Simulation summary

Compound & Symmetry & Functional & Remark & Result \\
\hline
BeWO4 & F-43m & HSE & - & total magnetic moment 0.00 μB/formula unit \\
GeVN2 & R-3m & GGA-PBEsol & another spin order may be lower & net magnetic moment 0.89 μB/formula unit \\